DFT results

r2SCAN meta-GGA run on La2Pt4In5 [Fmmm] finished: plasma frequency = 3.59 eV, √⟨v_F²⟩ = 5.70 ×10⁵ m/s, ρλ = 23.3 ×10⁻¹⁶ Ω m², ω_p,min = 2.78 eV, maximum Drude plasma frequency = 4.00 eV, best-axis ρλ = 19.7 ×10⁻¹⁶ Ω m²
r2SCAN meta-GGA run on hexagonal Y2MgAl3 [P6_3/mmc] finished: nearest-neighbour Al–Al distance = 2.73 Å, minimum Mg–Al interatomic distance = 2.85 Å, nearest-neighbour Y–Y distance = 3.28 Å
r2SCAN+U run on monoclinic InMoO4 [P2_1/c] finished: site-averaged Mo spin moment (incl. induced contributions) = 1 μ_B
r2SCAN meta-GGA run on tetragonal Ba-122 [I4/mmm], Ba_Fe + Fe_Ba antisite pair, charge: 0 (remark: ends as another defect, in which an exchanged atom lies far from the site that it was given) finished: close anti-site pair energy = 4.85 eV
r2SCAN meta-GGA run on tetragonal molybdenum iron boride [P4/mbm] finished: largest atomic magnetic moment = 2.55 μ_B, μ_0M = 0.00 T, magnitude of the spin polarization at the Fermi level = 0.00 %, energy gain of the FM state over the most stable alternative spin configuration = -88 meV per magnetic atom
DFT (PBEsol) run on HfCo6Si6 [P6/mmm], (10-11) surface, 11.0 Å film finished: work function = 5.03 eV
r2SCAN+rVV10 run on tetragonal KPrTe4 [P4/nbm], absolute temperature 300 K finished: κ-weighted median phonon group velocity for transport along the most conductive direction = 1.4 km/s, τ_median of heat carriers along the axis of largest κ = 10 ps
r2SCAN meta-GGA run on cubic Sc6Rh7Ga16 [Fm-3m] finished: density of states at the Fermi energy = 0.54 per eV per atom
r2SCAN meta-GGA run on hexagonal LaRhPdSn [P-6m2] finished: product of resistivity and electron mean free path along the least favourable axis = 29.4 ×10⁻¹⁶ Ω m²
r2SCAN+rVV10 run on orthorhombic K3PaTe4 [Cmmm] finished: electron effective mass = 9.00 m₀
r2SCAN+rVV10 run on La2Bi2TeSe [P4mm] finished: mean atoms-in-molecules (AIM) charge on La = 1.68 e, mean atoms-in-molecules (AIM) charge on Bi = -0.46 e, mean atoms-in-molecules (AIM) charge on Te = -1.17 e, mean atoms-in-molecules (AIM) charge on Se = -1.28 e
r2SCAN meta-GGA run on LaPd2Ga5 [Immm] finished: principal EFG component V_zz at the La site = 9.21 ×10²¹ V/m², EFG asymmetry parameter η at the La site = 0.36, size of the La NMR quadrupolar coupling C_Q = 45.9 MHz, highest nuclear quadrupole resonance frequency of lanthanum = 9.70 MHz, principal EFG component V_zz at the Pd site = -1.33 ×10²¹ V/m², EFG asymmetry parameter η at the Pd site = 0.30